Simulation summary

magnesium oxide (MgO) (Pm-3m) (under 4 GPa) was studied in optB88-vdW, where its average electron effective mass equals 0.26 m_e. Li2AgAsS4 (I-42m) was studied in DFT (r2SCAN), where its average electron effective mass equals 0.76 m_e. Within r2SCAN+U, Mg2CrNb2O8 (C2/c) is found to have an average electron effective mass of 6.40 m_e. Within r2SCAN+U, Ag2PbMnF8 (P2/m) is found to have an average electron effective mass of 10.00 m_e. Within EV93, RaAuSeF (P4/nmm) is found to have an average electron effective mass of 0.26 m_e. Within r2SCAN+D3(BJ), GeF4 (C2/c) (+2% biaxial strain in the (010) plane) is found to have an average electron effective mass of 0.72 m_e. Within DFT-PBEsol, ordered Cs2AuP0.5Sb0.5 (Amm2) is found to have an average electron effective mass of 0.44 m_e. Within DFT-PBEsol, CaMg3Sb2N6 (P1) is found to have an average electron effective mass of 0.22 m_e. Within DFT (r2SCAN), HoB12H12 (C2/c) is found to have an average electron effective mass of 1.70 m_e. Within r2SCAN+D3(BJ), Zr4SnS10 (C2/m) is found to have an average electron effective mass of 0.64 m_e. CsIrSe2 (R3m) was studied in TM, where its average electron effective mass equals 0.39 m_e. ordered RbO2I0.25Cl0.75 (Imm2) was studied in DFT-PBEsol, where its average electron effective mass equals 0.84 m_e. BaTb2PdO5 (P4/mbm) was studied in DFT (r2SCAN), where its average electron effective mass equals 3.40 m_e. Sr3GeAs4 (Pnma) was studied in r2SCAN+rVV10, where its average electron effective mass equals 0.42 m_e. TlYFeCl6 (C2) was studied in r2SCAN+U+rVV10, where its average electron effective mass equals 12.00 m_e. Within r2SCAN+U, CaCo(AsO4)F (C2/c) is found to have an average electron effective mass of 0.49 m_e. Within r2SCAN+rVV10, C8H2Cu2N12O (C2/c) is found to have an average electron effective mass of 5.10 m_e. Within hybrid DFT (HSE06), Al2Hf2O7 (C2/m) is found to have an average electron effective mass of 0.55 m_e. Within DFT-PBEsol, PbCd4Se5 (Imm2) (-3% uniaxial strain along [001]) is found to have an average electron effective mass of 0.57 m_e. Within r2SCAN+rVV10, NH4HPO3F (P-1) is found to have an average electron effective mass of 0.53 m_e. FrRb2Ag3P2 (R-3m) was studied in r2SCAN+rVV10, where its average electron effective mass equals 0.34 m_e. LiZn2InO4 (I-42m) was studied in hybrid DFT (HSE06), where its average electron effective mass equals 0.30 m_e. Pb3Be3S2Se4 (Cm) (+1.5% uniaxial strain along [010]) was studied in PBEsol+D3(BJ), where its average electron effective mass equals 0.59 m_e. Within TASK, Al4B3As7 (Imm2) is found to have an average electron effective mass of 0.29 m_e. KNa2AcBr6 (R3) was studied in r2SCAN+rVV10, where its average electron effective mass equals 0.38 m_e. AgGeSeF (P4/nmm) was studied in DFT (r2SCAN), where its average electron effective mass equals 0.60 m_e. SiGe2S6 (Fdd2) was studied in DFT (r2SCAN), where its average electron effective mass equals 2.59 m_e. Within WC, HgMg3S4 (R3m) is found to have an average electron effective mass of 0.18 m_e. NaHIBr (Cm) was studied in r2SCAN+rVV10, where its average electron effective mass equals 0.42 m_e. Within DFT-PBEsol, tin dioxide (SnO2) (I4/m) (in the PbO2 lattice) is found to have an average electron effective mass of 0.27 m_e. Measurements on unstrained SnO2 (P42/mnm) find an electron mass of 0.3 m_e (density-of-states). C14H4S12 (P2_1) was studied in r2SCAN+D3(BJ) (remark: doubtful), where its average electron effective mass equals 3.91 m_e. Within r2SCAN+D3(BJ), SeO2 (C2/c) is found to have an average electron effective mass of 0.69 m_e.